Computed values

optB86b-vdW predicts that PHI2 (P-1) has a unit cell volume of 218.7 Å³ and a number of atoms in the cell of 8.